Calculated properties

According to r2SCAN shifted to the HSE06 gap, K3RhF6 (C2/m) has a refractive index at long wavelengths of 1.49, an electronic permittivity of 2.21, a refractive index at 589 nm of 1.50, a birefringence at long wavelengths of 0.006, a birefringence at 589 nm of 0.007 and a Abbe number of 65.
At the r2SCAN shifted to the HSE06 gap level, RbBiO2 (C2/c) shows a refractive index at long wavelengths of 1.97, an electronic permittivity of 3.89, a refractive index at 589 nm of 2.04, a birefringence at long wavelengths of 0.168, a birefringence at 589 nm of 0.197 and a Abbe number of 18.
According to r2SCAN+rVV10 shifted to the HSE06 gap, SnNbF7 (P21/m) has a refractive index at long wavelengths of 1.79, an electronic permittivity of 3.21, a refractive index at 589 nm of 1.83, a birefringence at long wavelengths of 0.015, a birefringence at 589 nm of 0.016 and a Abbe number of 29.
According to r2SCAN+rVV10 shifted to the HSE06 gap, Eu₂SeBr₂ (P3̄m1) has a refractive index at long wavelengths of 2.19, an electronic permittivity of 4.80, a refractive index at 589 nm of 3.12, a birefringence at long wavelengths of 0.156, a birefringence at 589 nm of 0.674 and an onset of direct absorption at 1 per μm of 2.07 eV.